Calculated properties

Q: What does BEEF-vdW give for Y3PS2 [P-3m1, trigonal]?
A: The calculated band-gap energy is 0.00 eV.

Q: What does hybrid DFT (HSE06) give for a random alloy of In2O2.812Se0.188 [Ia-3]?
A: The calculated band-gap energy is 1.76 eV.

Task: estimate the hybrid DFT (HSE06) result for substitutional hafnium on the zinc site in ZnO (remark: further charges may be stable).
Answer: E(+2/+1) - E_VBM 2.40 eV, E_CBM - E(+2/+1) 0.13 eV and donor ionization energy (+1/0) 0.03 eV

Q: What does DFT (r2SCAN) give for CrMn3 [P4/mmm, tetragonal]?
A: The average chromium spin moment with its induced spin polarisation included is 3.41 μB.

Q: What does DFT (r2SCAN) give for the (10-10) surface of YGa2 [P6/mmm] (ending in half a plane of Y over Ga)?
A: The direction-averaged surface stress (tensile positive) is 0.6 N/m.

Task: estimate the SevenNet-l3i5 (machine-learned potential) result for AgSO3 [C2/m, monoclinic] (remark: doubtful: it includes the strain energy of another functional's geometry).
Answer: formation enthalpy -0.75 eV/atom

Task: estimate the r²SCAN + SOC result for AgZn2MnS4 [I-42m, tetragonal].
Answer: magnetocrystalline anisotropy energy per unit volume -0.25 MJ/m³, anisotropy energy E_ani -0.26 meV per magnetic atom and spin part of the magnetisation 0.28 T

Q: What does r²SCAN shifted to the HSE06 gap + SOC give for NaBi3O4Br2 [Amm2, orthorhombic]?
A: The refractive index n along [100] at λ = 589 nm is 2.42, the refractive index along the b axis at 589 nm is 2.43 and the real part of the refractive index for E ∥ c at 589 nm is 2.23.

Task: estimate the r²SCAN+U result for Mn2O3F [Amm2, orthorhombic].
Answer: avg. Bader charge (Mn) 1.98 e, avg. Bader charge (O) -1.08 e and avg. Bader charge (F) -0.72 e

Q: What does DFT (r2SCAN) give for RbK2HgF6 [P21/c]?
A: The electron DOS effective mass is 24 m_e, the effective density of states in the conduction band at 300 K is 3e+21 cm^-3, the splitting between the lowest CB and the next like-spin CB is 0.00 eV, the hole density-of-states effective mass is 19 m_e, the effective density of states in the valence band at 300 K is 2.1e+21 cm^-3 and the E(VB) − E(VB−1) in the spin channel of the valence-band maximum is 0.00 eV.

Q: What does DFT (r2SCAN) give for Zn2O(SO4) [C2/m, monoclinic]?
A: The formation enthalpy is -1.57 eV/atom.

Q: What does DFT (r2SCAN) give for Mg2Pt3Sb [R-3m]?
A: The interband contribution to ε2 at 0.5 eV is 40, the interband contribution to ε2 at 0.75 eV is 40, the interband contribution to ε2 at 1 eV is 31, the interband contribution to ε2 at 1.25 eV is 26, the interband contribution to ε2 at 1.5 eV is 22 and the interband contribution to ε2 at 2 eV is 20.